First-principles data

| formula | space group | method | volume of the unit cell (24 atoms) [Å³] |
|---|---|---|---|
| MgBeF4 | I41/amd | r2SCAN meta-GGA | 230.9 |